Simulation summary

| compound | space group | functional | result | experiment |
|---|---|---|---|---|
| Ba2Pt10Ag2Hg5 | C2 | r2SCAN | ρ 15.34 g/cm3; formation energy with respect to competing phases 25 meV per atom; cohesive energy 3.99 eV per atom; DOS at EF 0.39 per eV per atom | - |
| Al1 F5 Mn1 O1 | Pc | r²SCAN+U | ρ 3.80 g/cm3 | - |
| Lu2 Ru3 W1 | P-3m1 | PBE | ρ 13.53 g/cm3; cohesive energy 6.41 eV per atom; DOS at EF 0.29 per eV per atom | - |
| In1 Ni2 Th2 | P4/mbm | PBEsol | ρ 11.08 g/cm3; DOS at EF 0.81 per eV per atom | - |
| FrIO4 | I41/a | r2SCAN | ρ 5.01 g/cm3; formation energy with respect to competing phases 103 meV per atom | - |
| C49 ZrSi2 | - | PBEsol | ρ 5.00 g/cm3; DOS at EF 0.21 per eV per atom | density = 4.88 g/cm³ (orthorhombic, theoretical density) |
| RbBaTaSe4 | P21/m | PBE | ρ 4.68 g/cm3; formation energy with respect to competing phases -126 meV per atom; cohesive energy 4.38 eV per atom | - |
| hexacelsian (BaAl2Si2O8) | P-3 | r2SCAN | ρ 3.28 g/cm3; formation energy with respect to competing phases -47 meV per atom; cohesive energy 6.45 eV per atom | BaAl2Si2O8 (celsian, C2/c): density = 3.37 g/cm³ (given as specific gravity) |
| Ga2 Ru1 | Fddd | r2SCAN | ρ 9.51 g/cm3; cohesive energy 4.43 eV per atom | - |
| ThFe5 | P6/mmm | r2SCAN | ρ 9.27 g/cm3; cohesive energy 4.86 eV per atom; DOS at EF 0.704 per eV per atom | - |
| Hf5AlSn3 | P63/mcm | r2SCAN | ρ 11.34 g/cm3; cohesive energy 5.48 eV per atom; DOS at EF 0.545 per eV per atom | - |
| BaMg2Se3 | Cc | PBEsol | ρ 4.08 g/cm3 | - |
| ThRh2Ge2 | I4/mmm | r2SCAN | ρ 10.69 g/cm3; formation energy with respect to competing phases 23 meV per atom; cohesive energy 5.84 eV per atom; DOS at EF 0.64 per eV per atom | - |
| K2 O1 S2 Ti1 | Cc | PBE | ρ 2.44 g/cm3; formation energy with respect to competing phases 50 meV per atom; cohesive energy 4.46 eV per atom | - |
| Ca2MgSi3N6 | P1 | PBE | ρ 3.14 g/cm3; formation energy with respect to competing phases 23 meV per atom; cohesive energy 5.39 eV per atom | - |
| Al1 Zn1 | P63/mmc | PBEsol | ρ 5.03 g/cm3; DOS at EF 0.34 per eV per atom | - |